Calculations on In3GaN4 (space group P3m1) with GFN1-xTB (tight binding) yield a cell volume V of 129.1 Å³ and a number of formula units Z of 1. Calculations on CaNi4Si (space group Cmmm, no. 65) with DFT-r2SCAN yield a cell volume V (12 atoms) of 160.4 Å³. With DFT-r2SCAN, we obtain for Li4Zr2Br9Cl3 (space group P1, no. 1) a cell volume V of 491.4 Å³ and a number of formula units Z of 1. With EAM (force field), we obtain for Co3Al2Fe (space group P-3m1) a cell volume V of 74.39 Å³, a number of formula units Z of 1 and a volume per atom of 12.40 Å³. With DFT-PBEsol, we obtain for scheelite-type SrMoO4 (space group I41/a) a cell volume V (24 atoms) of 345.8 Å³ and a volume per atom of 14.41 Å³. Calculations on RuCuAl4 (space group P4/mcc, no. 124) with DFT-PBEsol yield a cell volume V of 184.3 Å³ and a number of atoms in the cell of 12. Calculations on MnFe2PdCo2 (space group P4mm, no. 99) with DFT-r2SCAN yield a cell volume V (6 atoms) of 75.30 Å³. With DFT-PBEsol, we obtain for AuCu3Sn4 (space group P2/m) a cell volume V (8 atoms) of 155.2 Å³ and a volume per atom of 19.39 Å³.